Simulation summary

Boltzmann equation in PET-OMat, on a structure that the potential relaxed and DFT didn't predicts that VF₂ (space group Pa3̄, No. 205) (temperature: 300) (remark: without scattering by spins) has a lattice thermal conductivity along the b axis at 300 K from the Boltzmann transport equation with a machine-learning potential of 13.29 W m⁻¹ K⁻¹ and a κL along c at 300 K (MLIP-BTE) of 13.29 W m⁻¹ K⁻¹.